IrNd3O7 in Pm, monoclinic
functional: r²SCAN shifted to the HSE06 gap
remark: 4f levels left out
computed E_onset − Eg: 0.07 eV
energy at which direct absorption first reaches 10 per micrometre: 2.24 eV
direct optical absorption coefficient α at λ = 589 nm: 8.6 per μm
ideal solar cell efficiency for a 0.5 μm thick absorber with direct absorption only: 30.1 %

β-silicon nitride in P63/m, hexagonal, Si-on-N antisite complexed with B incorporated on the Si sublattice
functional: HSE06
remark: B_Si–Si_N can rearrange into a lower defect
binding energy of the complex for EF at the VBM (positive if bound): 3.90 eV

BeCsLuSe3 in Cmcm, orthorhombic
functional: r²SCAN+rVV10
heat of formation: -1.63 eV per atom

Ca2S6Sc3 in C2/m, monoclinic
functional: r²SCAN
EFG tensor eigenvalue Vzz for Ca: -0.81 ×10²¹ V/m²
(Vxx − Vyy)/Vzz at the Ca site: 0.04
magnitude of the Ca quadrupole coupling constant: 0.801 MHz
highest NQR transition frequency for Ca: 0.172 MHz

La2NiTe in R-3m, rhombohedral, in the La2PtTe lattice
functional: HSE03
softest optical mode frequency at q = 0 (negative if unstable): 54.93 cm-1

AlGd3MnS7 in P63, hexagonal
functional: r²SCAN
E_hull: 2 meV/atom
cohesion energy: 5.23 eV per atom
mass per unit volume: 5.09 g/cm3

As4Ga7N3 in R3m, rhombohedral, at 4 gigapascals
functional: PET-OMAD-S (machine-learned potential)
atomic volume: 16.7 Å3/atom

W2Mo5 in I4/mmm
functional: SevenNet-l3i5 (machine-learned potential)
bulk modulus: 281 GPa